Formula, Space group, Functional, Unit cell volume [Å³], Number of atoms in the cell, Volume per atom [Å³]
Ca2Pb3As3O12Br, P63/m, HSE06, 664.7, 42, 15.83